Simulation summary

At the r²SCAN+rVV10 level, Ca3Pa2MgAs6 (C2/m) shows a distance to the convex hull of 34 meV/atom, a cohesive energy of 4.66 eV atom⁻¹, a mass density of 5.84 g/cm³ and a heat of formation with spin-orbit effects included of -1.297 eV atom⁻¹.
According to MS-PBEl, In<sub>3</sub>AlNSb<sub>3</sub> (Amm2, No. 38) has a heat of formation of 0.12 eV atom⁻¹.
According to r2SCAN, CuAgZnGa (F-43m, No. 216) has a heat of formation of 0.03 eV atom⁻¹.
At the r²SCAN+U level, CoAlW<sub>2</sub>O<sub>8</sub> (P-1, No. 2) (remark: without LO-TO splitting) shows a maximum zone-center phonon frequency (no LO-TO splitting) of 888 cm^-1.
According to r²SCAN+rVV10 with HSE06 band edges, Si on the Al site in CuAlSnSe<sub>4</sub> (I-4, No. 82) has a (+1/-1) defect level above the top of the valence band of 1.38 eV and a (+1/-1) defect level below the bottom of the conduction band of 0.20 eV.
At the r2SCAN level, Mg3PdO2(BO3)2 (C2/m) shows a vib. free energy (50 K) of 95 meV/atom, a vib. free energy (100 K) of 95 meV/atom, a vib. free energy (200 K) of 90 meV/atom, a vib. free energy (298 K) of 80 meV/atom, a vib. free energy (600 K) of 17 meV/atom and a vib. free energy (1000 K) of -117 meV/atom.
At the r2SCAN level, CsRbH<sub>2</sub>Te<sub>2</sub> (P2<sub>1</sub>/m, No. 11) (2/2 superlattice) (remark: doubtful) shows an effective mass of electrons of 0.49 m_0.
According to HSE06, BaBiS<sub>2</sub>F (P4/nmm, No. 129) has a calculated VBM–CBM gap of 1.34 eV.
At the r2SCAN level, Er<sub>2</sub>Co<sub>3</sub>Ge<sub>5</sub> (C2/c, No. 15) shows an average QTAIM charge of Er of 1.62 e, an average QTAIM charge of Co of -0.40 e and an average QTAIM charge of Ge of -0.41 e.
At the PBEsol level, Zr<sub>3</sub>V<sub>3</sub>SiAs<sub>2</sub> (P-62m, No. 189) shows a heat of formation of -0.84 eV atom⁻¹.
At the r2SCAN level, Ru<sub>3</sub>Al<sub>2</sub>Ge (Cmmm, No. 65) (remark: metallic, and in good metals electrons carry most of the heat) shows a Pugh ratio (K/G) of 1.92, a longitudinal wave velocity of 6.61 km/s, a shear-wave speed c<sub>s</sub> of 3.67 km/s, an average elastic wave velocity v<sub>m</sub> of 4.08 km/s, a Debye characteristic temperature of 514 K and a minimum phonon thermal conductivity of 1.4 W/m·K.
At the r2SCAN level, Sr<sub>8</sub>PtSi<sub>2</sub>O<sub>14</sub> (C2, No. 5) shows a single-crystal elastic constant C46 of 4.0 GPa.
According to r²SCAN+rVV10, PmCd<sub>2</sub>F<sub>7</sub> (P6<sub>3</sub>/mmc, No. 194) has a volume of 12.9 Å3/atom.
At the r²SCAN+U+rVV10 level, KZnVCl<sub>6</sub> (C2/c, No. 15) shows a magnetization M of 0.00 Bohr magnetons per atom.
According to r²SCAN+rVV10, ZrOSCl<sub>6</sub> (P2<sub>1</sub>/c, No. 14) (remark: elastically unstable) has a single-crystal elastic constant C46 of -0.9 GPa.
According to r2SCAN, Mg4Zn3Ga4 (P2/m) has a volume of 17.8 Å3/atom.